Q: What does r2SCAN+rVV10 give for La2MgSiN4 (001) (P2_1/m)?
A: The surface ionization potential (semilocal DFT) is 2.96 eV and the E_vac − E_CBM (semilocal DFT) is 1.60 eV.